DFT results

crystal & space group & functional & remark & total magnetic moment [μB/formula unit] \\
\hline
Ru$_3$RhCo$_3$ & R3m, no. 160 & r²SCAN & another spin order may be lower & 6.83 \\
Rh$_2$Pd$_5$Pt$_5$ & C2/m, no. 12 & r²SCAN & - & 6.47 \\